| Crystal | Symmetry | System | Theory | Remark | Result | measured |
|---|---|---|---|---|---|---|
| Hf₂Ti₂SSe₇ | P3m1, no. 156 | - | r²SCAN+D3(BJ) | - | cell parameter a 3.639 Å; length of lattice vector c 24.29 Å; D_calc 6.187 g cm⁻³; average nearest-neighbor distance 2.588 Å; shortest center-to-vertex distance in the S coordination polyhedron 2.530 Å; maximum distance from S to its first-shell neighbors 2.530 Å | - |
| La6WO12 | R-3 | N on O's site, site 18f at 0.04 0.86 0.89 | r²SCAN with HSE06 band edges | - | (3+/2+) CTL above the VBM 0.58 eV; (3+/2+) CTL below the CBM 3.99 eV | - |
| PdSi64 | P-43m | - | DFT-r2SCAN | - | shear modulus G 63.5 GPa; E-modulus 156 GPa; Poisson's coefficient ν 0.23; D_calc 2.43 g cm⁻³; bulk modulus of elasticity 97.1 GPa; A_U 0.16 | - |
| Na2LiY3Se6 | C2/m | - | r²SCAN+rVV10 | - | specific isochoric heat capacity c_v at T = 298 K 0.361 J/g·K | - |
| zinc-blende gallium monophosphide | - | interstitial aluminum (Alᵢ) diffusion, q = +1 | DFT-HSE06 | - | migration barrier in all three dimensions 1.32 eV | - |
| lanthanum aluminium oxide (LaAlO₃) | I4/mcm, no. 140 | - | DFT-r2SCAN | has imaginary modes | electronic contribution to the dielectric constant 4.40; lattice contribution to the static dielectric constant 22.7; refraction index 2.10; optical anisotropy Δn 0.021; reflectivity below the band gap 0.126; electronic polarizability α_e 6.92 Å³ per formula unit | LaAlO3 (R-3c): refractive index 2 (single crystal, at 611 nm); LaAlO3 (phase not stated): electronic permittivity 4 |
| Mg₂RhGeSi | C2/m, no. 12 | - | DFT-r2SCAN | - | 4d-projected local density of states at the Fermi level per eV per rhodium atom 0.33; 4s-projected local density of states at the Fermi level per eV per germanium atom 0.022; 4p-projected local density of states at the Fermi level per eV per germanium atom 0.38; 3p-projected local density of states at the Fermi level per eV per silicon atom 0.28 | - |
| Sn4Si3Ge5 | Cm | Ga substituting for Sn (site 2 of 4), 6.25% Ga | AM05 | - | electronic density of states near the Fermi level (within about 0.4 eV) 0.110 states/eV per atom | - |
| KCu2NbSe4 | Ama2 | Se vacancy, site 4b at 0.25 0.29 0.49 | r²SCAN+rVV10 with HSE06 band edges | further charges may be stable | emission FWHM at room temperature for electron capture in charge state +1 0.41 eV | - |
| Cd11Ge2Te11 | Pmm2 | - | DFT-HSE06 | - | calculated direct gap E_g^dir 0.95 eV; calculated E_g^SOC 0.77 eV | - |
| YHf₂Rh₃ | P4/mmm, no. 123 | - | DFT-HSE06 | - | calculated VBM–CBM gap 0.0 eV | - |
| VIr₃Ga₂ | P4/mmm, no. 123 | - | DFT-r2SCAN | - | maximum spin moment within an atomic sphere 0.82 μB | - |